Simulation summary

compound, space group, method, unit cell volume [Å³], number of formula units Z
La4CoCu3, Pmm2, r2SCAN, 195.8, 1